Calculated properties

With r2SCAN with HSE06 band edges, we obtain for an oxygen vacancy in SrCuSbOSe2 (space group P2_1/m) (in the growth that favours it most) (remark: further charges may be stable) a defect formation energy at mid-gap of 1.48 eV.
With r2SCAN with HSE06 band edges, we obtain for a beryllium antisite on the zinc site in Zn3BeO4 (space group Pmn2_1) (site 4b at 0.25 0.33 0.5, in the growth that favours it most) a defect formation energy at mid-gap of 0.46 eV.